Computed values

Compound  Symmetry  Functional  Result
CsNa(N3)2  R-3m  r2SCAN  cell volume (hexagonal axes) 477.6 Å³; number of atoms in the cell 24
RbTmHfSe4  P-1  r2SCAN+rVV10  cell volume 438.1 Å³; number of atoms in the cell 14
V<sub>2</sub>AlC MAX phase  P6<sub>3</sub>/mmc  r2SCAN  cell volume (Z = 2) 94.56 Å³
Zn<sub>3</sub>ScN<sub>3</sub>  P-3m1  r2SCAN  cell volume (Z = 4) 323.1 Å³; volume per atom 11.54 Å³
Ni<sub>6</sub>GaBi  Pmm2  PET-OMat-S (machine-learned potential)  cell volume (Z = 1) 101.4 Å³
C54 TiSi<sub>2</sub>  Fddd  PBEsol  cell volume (Z = 8) 331.1 Å³
LaBi<sub>2</sub>O<sub>6</sub>  P-31m  r2SCAN  cell volume 144.3 Å³; number of atoms in the cell 9
HfMoN2  P-6  PBE  cell volume 140.7 Å³; number of atoms in the cell 12
Ga<sub>3</sub>Al<sub>3</sub>N<sub>5</sub>As  Cm  MACE-MPA-0 (machine-learned potential)  cell volume (Z = 2) 307.2 Å³
rhombohedral KNbO<sub>3</sub>  R3m  PBE  cell volume (hexagonal axes) 200.6 Å³; number of formula units Z 3
CrAsO4  I41md  HSE06  cell volume (Z = 4) 227.8 Å³
GdCdAsO  P4/nmm  r2SCAN  cell volume (8 atoms) 154.7 Å³
KH3N3C3O3Cl  R3m  MACE-MPA-0 (machine-learned potential)  cell volume (hexagonal axes, Z = 3) 630.1 Å³; volume per atom 15.00 Å³
In<sub>2</sub>AlP<sub>3</sub>  P3m1  PET-MAD-S 1.6+D3(BJ) (machine-learned potential)  cell volume (6 atoms) 141.5 Å³
KAgMg<sub>2</sub>Cl<sub>6</sub>  Pmc2<sub>1</sub>  r2SCAN+rVV10  cell volume (Z = 2) 440.8 Å³; volume per atom 22.04 Å³
Ti2Zr2N3  C2/m  r2SCAN  cell volume 170.8 Å³; number of formula units Z 2